[r²SCAN+U] Ca2Ta2VO8 (space group C2/c): distance to the next valence band of its spin = 0.00 eV
[r²SCAN] La2Th2S7 (space group Imm2): electron density of states mass = 0.61 m_e, effective density of conduction states at 300 K = 1.2e+19 per cm³, distance to the next conduction band = 1.01 eV, hole mass = 0.65 m_e, hole density of states mass = 0.85 m_e, effective density of valence states at 300 K = 2e+19 per cm³
[r²SCAN+rVV10 shifted to the HSE06 gap] tetragonal RbBa₄Sb₃O (space group I4/mcm, tetragonal): refractive index at long wavelengths = 2.66, electronic permittivity = 7.10, refractive index at 589 nm = 3.27, birefringence at long wavelengths = 0.084, birefringence at 589 nm = 0.137, onset of direct absorption at 1 per μm = 2.02 eV
[r²SCAN + SOC] tetragonal ZrTi₂Pt₄Sb₄ (space group I4̄2m, tetragonal) (remark: The undoped crystal's own electrons and holes change the coefficient by 10 μV/K or more up to 10¹⁹ per cm³ at 900 K, and the second set's often at heavier doping and lower temperature too. Those values hang on the gap, and on giving electrons and holes the same relaxation time. HSE06 gives these bands a gap of 1.40 eV): undoped conductivity over relaxation time (a, 600 K) = 0.00074 ×10¹⁸ per Ω m s, undoped conductivity over relaxation time (a, 900 K) = 0.028 ×10¹⁸ per Ω m s, undoped conductivity over relaxation time (c, 600 K) = 0.0014 ×10¹⁸ per Ω m s, undoped conductivity over relaxation time (c, 900 K) = 0.049 ×10¹⁸ per Ω m s
[r²SCAN+rVV10] cubic Ca₃AsBr₃ (space group Pm3̄m, cubic), at a temperature of 300 K: frequency below which heat is carried (50%) = 98 cm-1, frequency below which heat is carried (90%) = 169 cm-1
[r²SCAN+D3(BJ)-ATM] monoclinic Rb₂TlInO₄ (space group P2/m, monoclinic), -2% equibiaxial strain in (010): lowest optical phonon at the zone centre (negative if imaginary) = 80.30 cm⁻¹, mean electronic relative permittivity = 4.194, long-wavelength refractive index (mean over directions) = 2.048
[r²SCAN] hexagonal SrCo₃Ga₂ (space group P6/mmm, hexagonal): density of states within about 0.4 eV of the Fermi level = 0.560 states/eV per atom, spin polarisation near the Fermi level = -45.81 %, largest spin moment on one atom = 1.463 μB
[SG4] cubic Ti₃Ge (space group Pm3̄n, cubic): bulk modulus = 134 GPa